DFT results

CoSb2S2O4F12 in P-1; r2SCAN+U+rVV10; magnetization M: 0.14 μB/atom
ScHfC<sub>2</sub>N<sub>5</sub> in P3c1, trigonal; r2SCAN+rVV10; magnetization M: 0.00 μB/atom
Zn<sub>2</sub>Ge<sub>3</sub>O<sub>8</sub> in P6<sub>3</sub>mc, hexagonal; r2SCAN+U; magnetization M: 0.00 μB/atom
Rh<sub>2</sub>NiFe in P4/mmm, tetragonal; r2SCAN; magnetization M: 1.35 μB/atom
ZrUCsTe<sub>5</sub> in Pmma, orthorhombic, strained +2.25% in shear between [001] and [010]; r2SCAN (remark: doubtful); magnetization M: 0.26 μB/atom
La<sub>2</sub>PNSe<sub>4</sub> in Cmme, orthorhombic; r2SCAN+rVV10 (remark: the magnetic order is undecided); magnetization M: 0.03 μB/atom
Cd<sub>2</sub>Fe<sub>3</sub>B<sub>2</sub> in Cmmm, orthorhombic; r2SCAN; magnetization M: 0.75 μB/atom
Br₆PuRbY in P-31c; r2SCAN+U; magnetization M: 0.67 μB/atom